Computed values

crystal, symmetry, functional, remark, mean high-frequency relative permittivity, static refractive index n(0) averaged over directions
Ti4CoIr3Sb4, "P-43m, No. 215", PBEsol, doubtful, 18.59, 4.312